DFT results

PET-OMat-S+D3(BJ) (machine-learned potential) run on Janus SnSSe finished: cell volume = 72.76 Å³, number of formula units Z = 1
r2SCAN meta-GGA run on Co1 Ge1 La2 (space group P2₁/m) finished: volume of the conventional unit cell = 207.5 Å³, number of formula units Z = 2
DFT (PBEsol) run on Sb (space group Im-3m) finished: volume of the conventional unit cell (2 atoms) = 52.14 Å³, volume per atom = 26.07 Å³
r2SCAN meta-GGA run on Re23OsAl24Si24 (space group Amm2) finished: volume of the unit cell (144 atoms) = 1938 Å³
rVV10 run on Hf1 Mo1 Pt1 S6 (space group P3m1) finished: unit cell volume (9 atoms) = 182.3 Å³
DFT (PBE) run on Co2 Ge4 Ir1 Pd1 (space group Pm) finished: unit-cell volume = 119.1 Å³, number of formula units Z = 1, volume per atom = 14.89 Å³
r2SCAN meta-GGA run on Cu1 La1 Si1 (space group I4₁md) finished: volume of the conventional unit cell (Z = 4) = 256.4 Å³
r2SCAN meta-GGA run on Mg1 Sb2 Se4 (space group R-3m) finished: unit cell volume (hexagonal axes, 21 atoms) = 553.4 Å³